Simulation summary

When Co5RuMoTa (space group No. 38) is calculated with SOGGA, the cell volume (Z = 2) is 187.4 Å³.